## AlW6O15F6 [R-3]
DFT (r2SCAN) results
photon-energy span of the optically clear window above the lowest-lying plasmon mode: 1.35 eV
width of the photon-energy interval showing hyperbolic behaviour: 0.27 eV
chroma in the L*a*b* color space: 59
L*: 49
a*: 44
yellowness (b*): 40

## ScHfN2 (scandium hafnium nitride) [I41/amd]
DFT (r2SCAN) results
photon-energy span of the optically clear window above the lowest-lying plasmon mode: 0.45 eV
width of the photon-energy interval showing hyperbolic behaviour: 0.00 eV
chroma in the L*a*b* color space: 98
L*: 90
a*: -9
yellowness (b*): 98